{"formula": "tetragonal Cd3K2Te4", "sg": "P4_2/mcm", "xc": "r2SCAN+rVV10", "E_hull (compound itself excluded from the hull) [meV per atom]": 37}
{"formula": "monoclinic Be11C4N2", "sg": "C2/m", "xc": "r2SCAN+rVV10", "E_hull (compound itself excluded from the hull) [meV per atom]": 48}
{"formula": "orthorhombic Au2Li", "sg": "Immm", "xc": "r²SCAN", "E_hull (compound itself excluded from the hull) [meV per atom]": 25}
{"formula": "monoclinic KSbS2", "sg": "P2_1/c", "xc": "r2SCAN+rVV10", "E_hull (compound itself excluded from the hull) [meV per atom]": 26}
{"formula": "orthorhombic Cs2SiP2", "sg": "Ibam", "xc": "r2SCAN+rVV10", "E_hull (compound itself excluded from the hull) [meV per atom]": -110}
{"formula": "tetragonal AlLuLa2", "sg": "P4/mmm", "xc": "r²SCAN", "E_hull (compound itself excluded from the hull) [meV per atom]": 80, "density of states at the Fermi level [per eV per atom]": 0.91}
{"formula": "Na8Ga26N25", "sg": "P3m1", "xc": "r²SCAN", "E_hull (compound itself excluded from the hull) [meV per atom]": 46, "density of states at the Fermi level [per eV per atom]": 0.09}
{"formula": "monoclinic NbSr2O3N", "sg": "Cc", "xc": "r2SCAN+rVV10", "E_hull (compound itself excluded from the hull) [meV per atom]": 31}
{"formula": "BaZn2Ge2", "sg": "I4/mmm", "xc": "r²SCAN", "E_hull (compound itself excluded from the hull) [meV per atom]": -32, "density of states at the Fermi level [per eV per atom]": 0.16}
{"formula": "triclinic NdLi5B16O28", "sg": "P1", "xc": "r²SCAN", "E_hull (compound itself excluded from the hull) [meV per atom]": 38}
{"formula": "Mn2CrI6", "sg": "Pnnm", "xc": "r2SCAN+U+rVV10", "E_hull (compound itself excluded from the hull) [meV per atom]": 60}
{"formula": "orthorhombic MnLiAs", "sg": "Fddd", "xc": "r²SCAN", "E_hull (compound itself excluded from the hull) [meV per atom]": 23}
{"formula": "cubic RhYP", "sg": "P2_13", "xc": "r²SCAN", "E_hull (compound itself excluded from the hull) [meV per atom]": 17}
{"formula": "monoclinic BaSiAs2", "sg": "C2/m", "xc": "r²SCAN", "E_hull (compound itself excluded from the hull) [meV per atom]": 37}
{"formula": "CuAu-ordered AlCuSe2", "xc": "HSE06", "E_hull (compound itself excluded from the hull) [meV per atom]": 15}
{"formula": "rhombohedral Y5Ca3P4", "sg": "R-3m", "xc": "r²SCAN", "E_hull (compound itself excluded from the hull) [meV per atom]": 28, "density of states at the Fermi level [per eV per atom]": 0.49}
{"formula": "SrCaTi2N4", "sg": "P4/nmm", "xc": "r²SCAN", "E_hull (compound itself excluded from the hull) [meV per atom]": 5}
{"formula": "orthorhombic CuAgK2O4", "sg": "Amm2", "xc": "r2SCAN+rVV10", "E_hull (compound itself excluded from the hull) [meV per atom]": 27}
{"formula": "orthorhombic Ni4Y4Si7", "sg": "Cmcm", "xc": "r²SCAN", "E_hull (compound itself excluded from the hull) [meV per atom]": 17, "density of states at the Fermi level [per eV per atom]": 0.38}
{"formula": "CrAsO4", "sg": "P-421m", "xc": "r2SCAN+U", "E_hull (compound itself excluded from the hull) [meV per atom]": 18}
{"formula": "rhombohedral In3Se2Cl5", "sg": "R3", "xc": "r2SCAN+rVV10", "E_hull (compound itself excluded from the hull) [meV per atom]": 22, "energy of cohesion [eV/atom]": 3.18}
{"formula": "triclinic SnSiF6", "sg": "P1", "xc": "r²SCAN", "E_hull (compound itself excluded from the hull) [meV per atom]": 23}
{"formula": "rhombohedral GeAs2Te4", "sg": "R-3m", "xc": "r2SCAN+rVV10", "E_hull (compound itself excluded from the hull) [meV per atom]": 27}
{"formula": "orthorhombic Bi3In2Na3", "sg": "Cmcm", "xc": "r2SCAN+rVV10", "E_hull (compound itself excluded from the hull) [meV per atom]": 5}
{"formula": "trigonal GaCsF3", "sg": "P-3m1", "xc": "r²SCAN", "E_hull (compound itself excluded from the hull) [meV per atom]": 69}
{"formula": "tetragonal AuCs2I7", "sg": "I4/mmm", "xc": "r2SCAN+rVV10", "E_hull (compound itself excluded from the hull) [meV per atom]": 28}
{"formula": "orthorhombic RuFeKF7", "sg": "Imma", "xc": "r²SCAN", "E_hull (compound itself excluded from the hull) [meV per atom]": 45}
{"formula": "cubic TaOsK2O6", "sg": "Fm-3m", "xc": "r²SCAN", "E_hull (compound itself excluded from the hull) [meV per atom]": 9}
{"formula": "tetragonal Pt2Ac", "sg": "I4_1/amd", "xc": "r²SCAN", "E_hull (compound itself excluded from the hull) [meV per atom]": 17, "density of states at the Fermi level [per eV per atom]": 0.44}
{"formula": "monoclinic MoTl3Br5", "sg": "C2/m", "xc": "r2SCAN+U", "E_hull (compound itself excluded from the hull) [meV per atom]": 38}
{"formula": "monoclinic Mn3CoRbO8", "sg": "Cm", "xc": "r2SCAN+rVV10", "E_hull (compound itself excluded from the hull) [meV per atom]": -31}
{"formula": "BaZn(SeO3)2", "sg": "P-1", "xc": "GGA-PBE", "E_hull (compound itself excluded from the hull) [meV per atom]": 23}